Computed values

Crystal  Space group  Method  Volume [Å³/atom]
CsYS2  R-3m  r²SCAN  29.2